{"formula": "Y2AuO2", "sg": "I4/mmm, No. 139", "xc": "DFT-r2SCAN", "Fermi-level density of states g(EF) in the presence of SOC [per eV per atom]": 0.17}
{"formula": "Sc6MgZr", "sg": "P4/mmm, No. 123", "xc": "DFT-r2SCAN", "maximum spin moment within an atomic sphere [μB]": 0.54}
{"formula": "RbKNa2S2", "sg": "P4mm", "xc": "r2SCAN+rVV10", "formation energy per atom [eV per atom]": -1.29}
{"formula": "TlGaAlI3", "sg": "P2_1/m, No. 11", "xc": "r2SCAN+rVV10", "formation energy per atom [eV per atom]": -0.34}